DFT (r2SCAN) predicts that AuBaRbO2 (Cmmm, orthorhombic) has a ρ of 6.93 g/cm³, a formation energy ΔE_cp relative to the most competing phases of 27 meV atom⁻¹ and an energy of cohesion of 4.05 eV/atom.

DFT (r2SCAN) gives Ga3Sc5O12 (R3, rhombohedral) a mixing energy relative to Sc2O3 and Ga2O3 in the R-3c structure of 30.39 meV atom⁻¹.

r²SCAN+U gives V2NaF6 (Pmn2_1, orthorhombic) a ρ of 3.46 g/cm³ and a formation energy ΔE_cp relative to the most competing phases of 16 meV atom⁻¹.

r²SCAN+U predicts that Mo4LiO8 (P2, monoclinic) has a ρ of 6.02 g/cm³.

DFT (r2SCAN) predicts that Rh2LaGe7 (P4mm, tetragonal) has a ΔE_f of -0.34 eV/atom.

at 0 K, PBEsol gives Pb4Cs4Cl3F9 (P4mm, tetragonal) a largest linear electro-optic coefficient at constant strain of 19.36 pm/V, a maximum clamped electro-optic figure of merit n³r of 125.2 pm/V and a maximum clamped n³r/ε (ε along the applied field) of 7.66 pm/V.

r²SCAN+rVV10 gives ScTlSe2 (R-3m, rhombohedral) a valence-band-edge weight projected onto thallium s orbitals of 19 %.

DFT-PBE gives Pt2DySi (Pnma, orthorhombic) (species: O2, start: crystal) an energy liberated on incorporation of O2 of 8.59 eV per molecule and a first-step O2 uptake by mass of 2.9 %.

PET-OMAD-S (machine-learned potential) predicts that TiAg2In (Fm-3m) has a ΔE_f of -0.04 eV/atom.

DFT-PBEsol predicts that Ga2Nb2C (R-3m, rhombohedral) has a phonon contribution to the resistivity at T = 300 K along the best-conducting axis of 42.64 μΩ cm, an electrical resistivity anisotropy ratio (max/min) of 2.59 and a resistivity of a square wire of width 8 nm at 300 K of 55.4 μΩ cm.

PBE0@PBE gives In2PbO4 (Cc, monoclinic) a theoretical E_gap of 4.37 eV.

r²SCAN+rVV10 predicts that CrOF (Pmn21) has a magnetization M of 0.00 μB per atom.

DFT (r2SCAN) gives MnPdAu (I4mm) a formation energy ΔE_cp relative to the most competing phases of 36 meV atom⁻¹ and a Fermi-level density of states of 0.31 per eV per atom.

B3LYP predicts that Al2InSb3 (I-4m2, tetragonal) has a theoretical E_gap of 1.86 eV.

r²SCAN+rVV10 predicts that Rb3AsSe4 (Pnma) has a ρ of 3.97 g/cm³, a formation energy ΔE_cp relative to the most competing phases of -36 meV atom⁻¹ and an energy of cohesion of 3.03 eV/atom.

r²SCAN+rVV10 predicts that Hg3Cs2Po4 (C222, orthorhombic) has a magnetization M of 0.00 μB per atom.